Calculated properties

gadolinium disulfide (#14) | GGA-PBEsol | largest on-site spin moment: 6.922 μ_B
HgB2C8N8 (P-3m1) | rVV10 (remark: doubtful) | m_h* (harmonic average over directions): 3.646 mₑ